Task: estimate the r2SCAN+D3(BJ) result for HfTe (P4/nmm).
Answer: volume of the conventional unit cell 98.47 Å³ and number of atoms in the cell 4

Q: What does r²SCAN give for cubic Cs3RhF6 (Fm-3m)?
A: The conventional cell volume (Z = 4) is 857.2 Å³.

Q: What does rev-vdW-DF2 give for monoclinic In2GaAlP2As2 (Pm)?
A: The volume of the unit cell is 199.2 Å³ and the number of formula units Z is 1.

Task: estimate the PBE result for cubic NiPt (Pm-3m).
Answer: volume of the conventional unit cell 26.56 Å³, number of atoms in the cell 2 and volume per atom 13.28 Å³

Task: estimate the SevenNet-0 (machine-learned potential) result for hexagonal ScNiGe (P-62m).
Answer: cell volume V 140.5 Å³ and number of atoms in the cell 9

Task: estimate the r2SCAN+rVV10 result for orthorhombic InTeI (Pmn21).
Answer: volume of the conventional unit cell 234.8 Å³ and number of atoms in the cell 6

Task: estimate the r²SCAN result for YMgAg (P-62m).
Answer: unit-cell volume 211.3 Å³ and number of atoms in the cell 9

Q: What does r2SCAN+rVV10 give for tetragonal GeS (I4/m)?
A: The cell volume V (Z = 8) is 364.6 Å³.

Task: estimate the HSE06 result for trigonal SnHgS2 (P-3m1) (remark: doubtful: it relaxed to a cell whose proportions differ from the given one's by over 8%).
Answer: conventional cell volume 115.6 Å³ and number of formula units Z 1

Q: What does PBE give for cubic Ti2RePd (Fm-3m)?
A: The cell volume V (Z = 4) is 246.6 Å³ and the volume per atom is 15.41 Å³.

Q: What does LDA give for monoclinic Ca3CoC4 (C2/m)?
A: The unit cell volume (Z = 2) is 230.9 Å³ and the volume per atom is 14.43 Å³.

Q: What does PBEsol give for cubic LiBa2RuO6 (Fm-3m) (remark: doubtful)?
A: The cell volume V (Z = 4) is 508.5 Å³.

Q: What does PET-MAD-S 1.6+D3(BJ) (machine-learned potential) give for cubic BaF2 (Fm-3m)?
A: The cell volume is 235.2 Å³ and the number of atoms in the cell is 12.

Q: What does PET-OMat-S (machine-learned potential) give for tetragonal SrCrS2 (P4/nmm)?
A: The cell volume (Z = 2) is 183.5 Å³ and the volume per atom is 22.94 Å³.

Task: estimate the HSE06 result for Zn2AlNS2 (Cmc21).
Answer: unit cell volume 390.1 Å³ and number of formula units Z 4

Task: estimate the MACE-MPA-0 (machine-learned potential) result for LaAg2Zn (R-3m).
Answer: unit-cell volume (hexagonal axes) 276.6 Å³, number of formula units Z 3 and volume per atom 23.05 Å³

Task: estimate the PBE result for Ge3C (P-4m2).
Answer: conventional cell volume 70.31 Å³ and number of atoms in the cell 4

Task: estimate the PBEsol result for tetragonal Y2AsPO8 (I-4m2).
Answer: unit cell volume 300.0 Å³, number of formula units Z 2 and volume per atom 12.50 Å³

Q: What does vdW-DF3-opt1 give for tetragonal Ca2InGaN2 (P4mm)?
A: The unit cell volume is 100.3 Å³ and the number of formula units Z is 1.

Q: What does PBEsol give for rhombohedral KInF3 (R3)?
A: The unit cell volume (hexagonal axes, 30 atoms) is 560.2 Å³.

Q: What does PBEsol give for tetragonal CrPt4NiP (P4/mmm)?
A: The unit cell volume is 98.79 Å³, the number of formula units Z is 1 and the volume per atom is 14.11 Å³.

Task: estimate the r2SCAN+rVV10 result for scheelite-type KRuO4.
Answer: volume of the unit cell (Z = 4) 388.6 Å³

Task: estimate the r²SCAN result for monoclinic Sc5O (C2/c).
Answer: conventional cell volume (24 atoms) 489.1 Å³

Q: What does HSE06 give for triclinic ZnMgSe2 (P1)?
A: The unit cell volume is 395.2 Å³ and the number of formula units Z is 4.

Task: estimate the PET-MAD-S 1.6 (machine-learned potential) result for rhombohedral In6PAs5 (R3).
Answer: cell volume (hexagonal axes, 36 atoms) 1006 Å³

Task: estimate the PBEsol result for trigonal CuInNF (P3m1).
Answer: volume of the conventional unit cell 60.69 Å³ and number of formula units Z 1

Task: estimate the r²SCAN result for tetragonal Ag2MgO3 (I-4m2).
Answer: unit cell volume (12 atoms) 164.2 Å³ and volume per atom 13.68 Å³

Q: What does r²SCAN give for tetragonal Nb7V (I4/mmm)?
A: The volume of the conventional unit cell is 279.3 Å³ and the number of atoms in the cell is 16.

Task: estimate the r2SCAN+D3(BJ) result for trigonal SnSSe (P3m1).
Answer: volume of the conventional unit cell (Z = 3) 221.5 Å³

Q: What does PET-MAD-S 1.6 (machine-learned potential) give for rock-salt PbSe (Fm-3m)?
A: The cell volume V is 236.7 Å³ and the number of formula units Z is 4.

Q: What does r2SCAN+D4 give for monoclinic ordered GaI0.5Cl3.5 (C2)?
A: The unit cell volume is 684.6 Å³ and the number of atoms in the cell is 20.

Task: estimate the PET-OMat-S (machine-learned potential) result for orthorhombic CoAuSi2 (Pmn21).
Answer: unit cell volume (Z = 2) 114.8 Å³ and volume per atom 14.35 Å³